DFT results

r²SCAN predicts that Na3Mg2SbS6 [No. 12] has an electron band mass of 1.10 m0.

DFT-LDA gives Mg12S10TeSe [No. 5] (remark: doubtful: it includes the strain energy of another functional's geometry) a mixing energy relative to Mg6S5Se and Mg6S5Te in the C222 structure of 0.884 meV per atom.

AMSET without the carriers' screening of phonons (r2SCAN's bands fitted to HSE06's, with spin-orbit coupling) predicts that Cu3WSbTe3 [No. 160] (temperature: 900, bands: hse06, carriers: electrons, doping: 19) has an AMSET electron drift mobility at T = 900 K of 13 cm²/Vs, an AMSET electron mobility along the second-best axis at 900 K of 13 cm²/Vs, a Fröhlich scattering fraction for electrons in the impurity-free crystal at 900 K of 74 %, an electron POP scattering rate at 900 K (undoped crystal) of 54.6 per ps, an electron mobility at n = 10¹⁹ cm⁻³ and 900 K (AMSET) of 10 cm²/Vs and an AMSET n-type conductivity at 900 K for n = 10¹⁹ cm⁻³ of 18 S/cm.

r2SCAN+rVV10 gives Ni2Te4Br [C2/m] an E_form of -0.2 eV atom⁻¹.